Calculated properties

Calculations on Sr5Sn3 (I4/mcm) with r2SCAN+rVV10 yield a unit cell volume (Z = 4) of 1198 Å³.
With DFT-PBE, we obtain for tetragonal barium zirconium titanium oxide Ba2ZrTiO6 (P4/mmm, #123) a unit cell volume of 141.1 Å³ and a number of formula units Z of 1.
With DFT (r2SCAN), we obtain for rhombohedral Ba2CsIO6 (R-3, #148) a unit cell volume (hexagonal axes, 30 atoms) of 557.7 Å³ and a volume per atom of 18.59 Å³.
With r2SCAN+rVV10, we obtain for tetragonal lanthanum scandium gallium oxide LaScGa2O6 (I-42m, #121) a unit cell volume (20 atoms) of 217.6 Å³ and a volume per atom of 10.88 Å³.
With DFT-PBEsol, we obtain for Rb2K2Mg2SnSi (Amm2) a unit cell volume of 601.8 Å³ and a number of formula units Z of 2.
Calculations on orthorhombic palladium nickel phosphide PdNi2P (Cmcm, #63) with DFT-PBEsol yield a unit cell volume (Z = 4) of 186.4 Å³.
With hybrid DFT (HSE06), we obtain for CrFeB4 (P6/mmm) (remark: doubtful: it relaxed to a cell whose proportions differ from the given one's by over 8%) a unit cell volume (Z = 2) of 97.32 Å³.
Calculations on AuCu3 (R-3m) with DFT (r2SCAN) yield a unit cell volume (hexagonal axes, 12 atoms) of 156.3 Å³.
With DFT-PBE, we obtain for cementite (Fe3C) (Pnma) a unit cell volume of 153.4 Å³ and a number of formula units Z of 4.
Calculations on Sr3Fe2O8 (R-3m) with r2SCAN+U yield a unit cell volume (hexagonal axes, Z = 3) of 531.2 Å³.
Calculations on rhombohedral Sb3As (R-3m, #166) with hybrid DFT (HSE06) yield a unit cell volume (hexagonal axes, 24 atoms) of 706.1 Å³.
Calculations on cubic IrPS (P213, #198) with r2SCAN+rVV10 yield a unit cell volume of 180.7 Å³ and a number of atoms in the cell of 12.
With hybrid DFT (HSE06), we obtain for zircon-type ScPO4 (I41/amd) a unit cell volume (Z = 4) of 251.8 Å³ and a volume per atom of 10.49 Å³.
With PET-OMat-S (machine-learned potential), we obtain for orthorhombic ZrSeTe (I212121, #24) a unit cell volume of 459.0 Å³, a number of formula units Z of 4 and a volume per atom of 38.25 Å³.
With DFT (r2SCAN), we obtain for HgInNO (Pmc21) a unit cell volume of 133.5 Å³ and a number of formula units Z of 2.
Calculations on trigonal potassium indium tin telluride KIn4SnTe6 (P-3m1, #164) with r2SCAN+rVV10 yield a unit cell volume of 374.8 Å³ and a number of atoms in the cell of 12.
With DFT (r2SCAN), we obtain for triclinic GaKGeSe3S (P1, #1) a unit cell volume of 202.3 Å³ and a number of formula units Z of 1.
Calculations on tetragonal tin lead selenide SnPbSe2 (P4/mmm, #123) with DFT-PBE yield a unit cell volume of 115.4 Å³ and a number of formula units Z of 1.
With DFT-PBE, we obtain for KBiF6 (P42/mcm) a unit cell volume (Z = 2) of 309.6 Å³.
With HSE06+D3, we obtain for orthorhombic Mo2KO4F5 (Pmn21, #31) a unit cell volume of 345.6 Å³ and a number of formula units Z of 2.
With MACE-MPA-0 (machine-learned potential), we obtain for tetragonal lithium neptunium oxide Li4NpO5 (I4/m, #87) a unit cell volume of 204.7 Å³, a number of formula units Z of 2 and a volume per atom of 10.24 Å³.
With SevenNet-l3i5 (machine-learned potential), we obtain for trigonal intermetallic Nb2Co4Al3 (P-3m1, #164) a unit cell volume (9 atoms) of 121.1 Å³.
With r2SCAN+U, we obtain for orthorhombic Mn2HF3 (Amm2, #38) a unit cell volume of 148.2 Å³ and a number of formula units Z of 2.
Calculations on chalcopyrite lithium gallium selenide with r2SCAN+D4 yield a unit cell volume of 367.8 Å³ and a number of atoms in the cell of 16.
With DFT-PBEsol, we obtain for tetragonal intermetallic RuIr (P4/mmm, #123) a unit cell volume of 27.38 Å³ and a number of atoms in the cell of 2.
Calculations on trigonal Cu2PI (P3m1, #156) with PBE+D3(BJ) yield a unit cell volume of 85.15 Å³, a number of formula units Z of 1 and a volume per atom of 21.29 Å³.
Calculations on ScCu2 (I4/mmm) with RPBE yield a unit cell volume (6 atoms) of 94.28 Å³ and a volume per atom of 15.71 Å³.
With r2SCANh, we obtain for tetragonal lead titanium oxide PbTi3O7 (I-4m2, #119) a unit cell volume of 253.9 Å³, a number of atoms in the cell of 22 and a volume per atom of 11.54 Å³.
Calculations on cubic intermetallic NpRh3 (Pm-3m, #221) with DFT (r2SCAN) yield a unit cell volume of 64.96 Å³, a number of atoms in the cell of 4 and a volume per atom of 16.24 Å³.
With WC, we obtain for trigonal PtNaO6I (P312, #149) a unit cell volume (Z = 1) of 121.9 Å³.
With DFT (LDA), we obtain for orthorhombic calcium titanate (CaTiO3) (Pnma, #62) a unit cell volume (Z = 4) of 213.6 Å³.
With SOGGA11, we obtain for tetragonal intermetallic HfTiNbAu (P4mm, #99) a unit cell volume of 74.18 Å³ and a number of formula units Z of 1.